Calculated properties

We ran r2SCAN meta-GGA on Sc$_8$Sb$_3$PTe$_4$ (space group No. 166) and found that its electronic density of states N(E$_F$) with SO coupling is 0.58 per eV per atom.
When Ba$_5$Pt$_2$Au (space group No. 63) is calculated with r2SCAN meta-GGA, the electronic density of states N(E$_F$) with SO coupling is 0.41 per eV per atom.
When Nb$_4$MnPt$_5$ (space group No. 123) is calculated with r2SCAN meta-GGA, the electronic density of states N(E$_F$) with SO coupling is 0.44 per eV per atom and the atomization energy per atom with SOC is 6.15 eV atom⁻¹.
When RuRh2Pt6 (space group C2/m) is calculated with r2SCAN meta-GGA, the electronic density of states N(E$_F$) with SO coupling is 1.48 per eV per atom and the atomization energy per atom with SOC is 5.27 eV atom⁻¹.
When Ba$_3$Pt$_2$Sn$_4$ (space group No. 12) is calculated with r2SCAN meta-GGA, the electronic density of states N(E$_F$) with SO coupling is 0.48 per eV per atom.
When Pd8InSb2 (space group C2/m) is calculated with r2SCAN meta-GGA, the electronic density of states N(E$_F$) with SO coupling is 0.37 per eV per atom.
When Y$_2$Pd$_9$Te (space group No. 123) is calculated with r2SCAN meta-GGA, the electronic density of states N(E$_F$) with SO coupling is 0.43 per eV per atom.
When ordered NbTe$_{1.5}$Se$_{0.5}$ (space group No. 187) is calculated with r²SCAN+rVV10, the electronic density of states N(E$_F$) with SO coupling is 0.43 per eV per atom.